Calculations on Mg5Rh6Sb [Immm, orthorhombic] with r2SCAN+rVV10 yield an elongation of the Wulff shape of 1.02, a flatness of the equilibrium crystal habit of 1, a mean specific surface energy of the Wulff polyhedron of 2.003 J m⁻², a formation energy at a particle size of 5 nm of -0.345 eV per atom and a sphericity Ψ of the equilibrium particle shape of 0.93.